Simulation summary

compound; symmetry; case; theory; remark; result
Dy1 Pd2 Si2; I4/mmm; (0 0 1) surface, outermost layer a half layer of Dy, subsurface Si; DFT-r2SCAN; -; work function φ 2.93 eV
Br6 K1 Pb1 Sc1; P-31c; -; r2SCAN+rVV10; -; "mean atoms-in-molecules (AIM) basin volume for K 22.1 Å3; mean atoms-in-molecules (AIM) basin volume for Pb 25.5 Å3; mean atoms-in-molecules (AIM) basin volume for Sc 10.4 Å3; mean atoms-in-molecules (AIM) basin volume for Br 41.5 Å3"
TlCuInF6; Imma; -; DFT-HSE06; -; calculated bandgap energy 4.19 eV
Al3 As5 Ga1 Tl1; Imm2; -; SevenNet-0 (machine-learned potential); -; lowest ω_opt(Γ) (< 0 if imaginary) 41.22 cm^-1
Ca1 Mg1 P2 Sr1; -; thin film exposing the (110) face, ~8 Å thick, indexed on the ordered crystal's axes, outermost Ca replaced by Ba; DFT-r2SCAN; -; electron affinity 1.36 eV
S1 Sb1; P-3m1; -; r2SCAN+rVV10; -; "G 18.8 GPa; Young's modulus 47.6 GPa; ν 0.27; density 4.95 g/cm³; K 26.5 GPa; elastic anisotropy index Aᵁ 2.8"
cubic CaS(100) grown on tetragonal BaHfN2(001); -; -; r2SCAN+rVV10 with HSE06 band edges; -; "VBM of the film relative to the substrate -0.701 eV; CBM of the film relative to the substrate 0.553 eV"
Al2 Cu3 Pt3; Pmmm; -; DFT-r2SCAN; -; "free-carrier plasma energy without interband screening 4.84 eV; minimum unscreened plasma energy over polarizations 3.81 eV; lowest plasmon energy 18.19 eV; negative of the ratio of the real to the imaginary part of the permittivity at 633 nm 0.43; solar absorptance at zero transmittance 36 %; visible light transmittance of a 10 nm film 26 %"
CaAl2Si2-type BaMg2As2; P-3m1; point defect V_As; r2SCAN+rVV10 with HSE06 band edges; further charges may be stable; "transition level ε(1+/2+) measured from the VBM 0.43 eV; transition level ε(1+/2+) measured down from the CBM 1.24 eV; transition level ε(0/1+) measured from the VBM 1.64 eV; transition level ε(0/1+) measured down from the CBM 0.03 eV"
Br8 Co2 K1 Pb1; R-3; -; r2SCAN+U+rVV10; -; calculated bandgap energy 0.00 eV
As1 Cl6 Na2 Tl1; R3; -; r2SCAN+rVV10; -; "ab-plane effective electron mass 2.1 m_0; effective mass of electrons along the crystallographic c axis 1.8 m_0"
Nb2Mn; I4/mmm; -; DFT-PBEsol; without LO-TO splitting; highest optical phonon frequency at Γ 261 cm^-1
P2 Si1 Sr1; C2/c; -; DFT-r2SCAN; -; "ΔE_hull 0.0 meV atom⁻¹; cohesive energy of the solid 4.15 eV atom⁻¹; density 3.20 g/cm³"
B3 Ca5 F1 O9; Cm; -; DFT-r2SCAN; -; "powder SHG coefficient 0.82 pm/V; largest second-harmonic generation d coefficient for all-parallel polarisations 1.20 pm/V; Miller's delta 0.143 pm/V"
Rh5Cu2GaB2; P4/mbm; -; DFT-r2SCAN; -; "interband ε_2 at 0.5 eV 85; interband ε_2 at 0.75 eV 58; interband ε_2 at 1 eV 31; interband ε_2 at 1.25 eV 19; interband ε_2 at 1.5 eV 17; interband ε_2 at 2 eV 16"
F5 Ru1 Sr1; C2/c; -; DFT-r2SCAN; -; "nearest-neighbour Ru–F distance 1.95 Å; nearest-neighbour Sr–F distance 2.37 Å"